We ran SevenNet-0 (machine-learned potential) on AlEuSr2 (P4mm) and found that its average volume per atom is 40.6 Å^3/atom. We ran r²SCAN on the monoclinic wolframite NbO4Sc(110) surface (3.7 Å thick film) and found that its surface energy is 1.18 J/m2. When AlMgSrZn (F-43m) (P = 1.5 GPa) is calculated with LDA+U, the lowest Γ-point phonon frequency excluding acoustic modes (imaginary reported as negative) is 112.9 cm-1. We ran DD-RSH-CAM on Mg3O8V2 (Cmce) (under biaxial strain of -1% in the (001) plane) and found that its theoretical E_g is 7.00 eV. When unstrained Mg3O8V2 (Cmce) is measured, the optical gap is 3.85 eV (fundamental absorption boundary, optical absorption). We ran r2SCAN+rVV10 on Dy3K4NdTe8 (R-3m) and found that its average volume per atom is 35.3 Å^3/atom. When Sr2Ag2Pd2ZnGe3 (P2) (2 + 2 superlattice) is calculated with HSE, the density of states within about 0.4 eV of the Fermi energy is 0.362 states/eV per atom. When GaNi6Ti (P4/mmm) is calculated with DFT-LDA (remark: doubtful: it includes the strain energy of another functional's geometry), the heat of formation is -0.45 eV atom⁻¹. When Ga2SSe2 (Imm2) (under biaxial strain of +2% in the (001) plane, other dimensions fixed) is calculated with r²SCAN, the mean NN distance is 2.314 angstrom, the shortest S–X distance (X in the first shell) is 2.221 angstrom and the maximum first-shell S–neighbour separation r_max is 2.221 angstrom.